## SnY6SiC2 (Fm-3m)
PBEsol results
polycrystalline Poisson's ratio ν (Hill average): 0.198
longitudinal wave velocity of the polycrystalline aggregate: 5.830 km s⁻¹
shear sound speed (polycrystalline): 3.578 km s⁻¹
θ_D from the mean sound velocity: 419.5 K

## Cu3Mg (Pm-3m), on the lattice of Cu3Ag
LDA results
polycrystalline Poisson's ratio ν (Hill average): 0.330
longitudinal wave velocity of the polycrystalline aggregate: 5.133 km s⁻¹
shear sound speed (polycrystalline): 2.587 km s⁻¹
θ_D from the mean sound velocity: 375.2 K